Q: What does r²SCAN give for AgPbSeI (space group P3m1)?
A: The formation energy is -0.46 eV per atom.